Computed values

Crystal; Symmetry; System; Method; Result
BaAl2O(BO3)2; #155; O vacancy, site 18f at 0.03 0.57 0.93; r2SCAN with HSE06 band edges; "zero phonon line (electron capture at charge +2) 3.62 eV; relaxation energy (electron capture at charge +2) 2.19 eV; mean phonon energy (electron capture at charge +2) 35 meV; lower bound on the Huang Rhys factor (electron capture at charge +2) 63.0; classical barrier to nonradiative capture (electron capture at charge +2) 0.23 eV; emission peak if radiative (electron capture at charge +2) 1.43 eV"
ZnS; #156; substitutional F on the S site, site 1a at 0 0 0.34; HSE06; "transition level above valence band (+1/-1) 2.62 eV; transition level below conduction band (+1/-1) 0.77 eV"